Calculated properties

Electron carriers in pyrite-type MgO₂ was studied in PBEsol on HSE06 bands (remark: At their thermal speed the carriers would travel less than 0.5 nm between collisions, so transport in bands, which the calculation assumes, doesn't hold), where its ħω_max equals 109 meV.